Calculated properties

[r²SCAN] triclinic ordered Mg0.75Zn0.25SiAs2 (#1): average distance d_avg from Zn to the 4 nearest atoms = 2.498 Å